Calculated properties

At the r2SCAN+rVV10 with HSE06 band edges level, F substituting for Se in monoclinic BSe$_3$Tl$_3$ [P2$_1$/m] (Wyckoff position 4f (0.25, 0.58, 0.17), growth conditions most favorable for the defect) shows an E$_{form}$ (E$_F$ at midgap) of 0.87 eV. At the r2SCAN+rVV10 with HSE06 band edges level, a N substitutional in trigonal Se shows an unpaired electron count at charge +1 of 0.00, an unpaired electron count at charge 0 of 1 and an unpaired electron count at charge -1 of 0.00.